Calculated properties

Crystal & Space group & Functional & Remark & Result \\
\hline
B$_{4}$IrSc & Pbam & r2SCAN & - & cell volume V (Z = 4) 229.4 Å³; volume per atom 9.560 Å³ \\
Re (rhenium) & Fm$\bar{3}$m & PBE & - & cell volume (4 atoms) 59.95 Å³; volume per atom 14.99 Å³ \\
V$_{5}$W$_{2}$ & R$\bar{3}$m & HSE06 & - & volume of the conventional unit cell (hexagonal axes) 290.3 Å³; number of atoms in the cell 21 \\
GaK$_{3}$P$_{2}$ & C2/c & PET-OMat-S (machine-learned potential) & - & volume of the conventional unit cell 907.4 Å³; number of atoms in the cell 24; volume per atom 37.81 Å³ \\
Cu2CdSiS4 & Pmn21 & HSE06 & - & volume of the unit cell (16 atoms) 311.8 Å³ \\
Ba2CrOsO6 & P-3m1 & r²SCAN+U & - & conventional cell volume (Z = 3) 396.0 Å³; volume per atom 13.20 Å³ \\
CsIF2 & P4/mmm & r²SCAN+rVV10 & - & cell volume (Z = 1) 111.9 Å³ \\
Al$_{4}$Fe$_{5}$Ga & P4/mmm & r2SCAN & - & volume of the unit cell 127.9 Å³; number of formula units Z 1; volume per atom 12.79 Å³ \\
Ca$_{6}$GeO$_{2}$Si & Fm$\bar{3}$m & PBEsol & - & cell volume V (40 atoms) 815.0 Å³; volume per atom 20.37 Å³ \\
ZnCdTe2 & P3m1 & PET-OMat-S (machine-learned potential) & - & cell volume V 526.6 Å³; number of formula units Z 4 \\
GeI$_{4}$Sn & P2$_{1}$/m & rev-vdW-DF2 & - & conventional cell volume 465.8 Å³; number of atoms in the cell 12 \\
LaAsTe & Pnma & rev-vdW-DF2 & - & unit cell volume 339.6 Å³; number of atoms in the cell 12 \\
cotunnite-type barium dihydride & - & optB86b-vdW & - & cell volume (12 atoms) 216.0 Å³; volume per atom 18.00 Å³ \\
KClO$_{4}$ (potassium chlorate(VII)) & P6$_{2}$22 & r2SCAN & - & volume of the unit cell 356.8 Å³; number of atoms in the cell 18; volume per atom 19.82 Å³ \\
M'-lutetium orthotantalate & - & PBEsol & - & volume of the conventional unit cell (Z = 2) 140.9 Å³ \\
BaSm2CuO5 & Pnma & r²SCAN+U & - & cell volume V (36 atoms) 520.2 Å³ \\
CoPRh & F$\bar{4}$3m & r2SCAN & - & unit cell volume (12 atoms) 151.2 Å³; volume per atom 12.60 Å³ \\
Y3VO6 & R-3 & r²SCAN+U & - & conventional cell volume (hexagonal axes) 816.0 Å³; number of formula units Z 6; volume per atom 13.60 Å³ \\
pyrite-type GeN$_{2}$ & Pa$\bar{3}$ & rev-vdW-DF2 & - & unit cell volume (12 atoms) 107.2 Å³ \\
LaOS & Cmce & MACE-MPA-0+D3(BJ) (machine-learned potential) & - & unit cell volume (24 atoms) 458.3 Å³ \\
C$_{2}$Li & P6/mmm & r2SCAN & - & volume of the conventional unit cell (Z = 1) 20.04 Å³; volume per atom 6.680 Å³ \\
Sb$_{2}$Sc$_{3}$Zr & P$\bar{4}$m2 & MS0 & - & volume of the conventional unit cell 139.6 Å³; number of formula units Z 1; volume per atom 23.27 Å³ \\
CIn$_{2}$La$_{6}$N & Fm$\bar{3}$m & PET-OMat-S (machine-learned potential) & - & cell volume V 1122 Å³; number of atoms in the cell 40 \\
Fe$_{3}$IrSc$_{2}$ & P6$_{3}$/mmc & r2SCAN & - & cell volume V (Z = 2) 182.3 Å³ \\
LaPdPt & Imma & r2SCAN & - & unit cell volume 239.4 Å³; number of formula units Z 4 \\
ScSe$_{2}$Tl & R$\bar{3}$m & PBEsol & - & volume of the conventional unit cell (hexagonal axes) 299.4 Å³; number of formula units Z 3 \\
ZrS2Br2 & C2/m & r²SCAN+D3(BJ)-ATM & - & unit-cell volume 533.0 Å³; number of atoms in the cell 20; volume per atom 26.65 Å³ \\
AgCu2Ge & Fm-3m & PET-OMat-S (machine-learned potential) & - & unit-cell volume 234.1 Å³; number of atoms in the cell 16; volume per atom 14.63 Å³ \\
Sr2AuO2Br & R-3m & vdW-DF2 & - & cell volume (hexagonal axes) 448.2 Å³; number of formula units Z 3 \\
Ruddlesden-Popper distrontium titanate & I4/mmm & r²SCAN0 & - & unit cell volume (Z = 2) 187.0 Å³; volume per atom 13.36 Å³ \\
Fe2Sc4O9 & P-3c1 & r²SCAN+U & - & cell volume 336.0 Å³; number of atoms in the cell 30; volume per atom 11.20 Å³ \\
NpH$_{2}$ (neptunium dihydride) & Fm$\bar{3}$m & r2SCAN & not the ground state & unit-cell volume (Z = 4) 143.1 Å³; volume per atom 11.93 Å³ \\